HSE06 gives Bi3TeSe3 [P2_1/m, No. 11] a calculated band gap E_g of 0.00 eV.

HISS gives BaCa2P2(10-11) [P-3m1, No. 164] (film thickness 14.5 Å) a calculated band gap E_g of 2.40 eV.

PBEsol gives Ta6Nb [R-3] a calculated band gap E_g of 0.00 eV.

HSE06 gives Cs5TlF6 [C2/m, No. 12] a calculated band gap E_g of 6.23 eV.

B1WC predicts that SrCa3Ge4O12 [Pm, No. 6] has a calculated band gap E_g of 3.32 eV.

N12-SX predicts that a (100) thin film of BaCuSF (around 8 Å in thickness) has a calculated band gap E_g of 2.68 eV.

HSE06 gives C10H10N8O6S [C2/c] a calculated band gap E_g of 4.27 eV.

HSEsol gives Pd2Bi [Cmc21] a calculated band gap E_g of 0.00 eV. As measured, Pd2Bi (B8_1, P63/mmc) has a band gap of 0 eV (a metal, no gap).